Calculated properties

crystal; symmetry; functional; result
SrHfSe3; I4/mcm; DFT (LDA); formation energy -1.56 eV per atom
MgZr3Co2; P4/mmm; r2SCAN + spin-orbit coupling; "μ_orb of Co (spins ∥ c) 0.051 μ_B; orbital moment of Co for a-axis magnetisation 0.052 μ_B"